With PET-MAD, harmonic, at constant volume, on a structure that the potential relaxed and DFT didn't, we obtain for Zn3BaO4 [Pmn21, No. 31] a harmonic heat capacity at 298 K by a learned potential of 165.6 J/(mol K).
With r²SCAN, we obtain for Ni2MnP [Pnma, No. 62] an energy above hull of 0.0 meV/atom, a cohesive energy of 4.53 eV/atom, a states at Fermi level of 0.35 per eV per atom, an unenhanced Sommerfeld coefficient of 3.28 mJ/(mol K²) and a density of 7.18 g/cm³.